Calculated properties

compound & symmetry & theory & unit cell volume [Å³] & number of formula units Z & volume per atom [Å³] \\
\hline
KBaAs & P6$_3$/mmc & PET-OMat-S (machine-learned potential) & 206.7 & 2 & 34.44 \\